Simulation summary

- hexagonal Sc5Ga3 in P6_3/mcm: optB88-vdW volume of the conventional unit cell 332.8 Å³, number of formula units Z 2
- rhombohedral Ga2AlB2As5 in R3m: DFT (r2SCAN) volume of the conventional unit cell (hexagonal axes) 572.5 Å³, number of formula units Z 3
- GaAl3P2As2 in Amm2: DFT (PBEsol) volume of the conventional unit cell 345.3 Å³, number of formula units Z 2
- trigonal ZrMo2Se2Te4 in P3m1: rVV10 volume of the conventional unit cell 242.6 Å³, number of atoms in the cell 9, volume per atom 26.95 Å³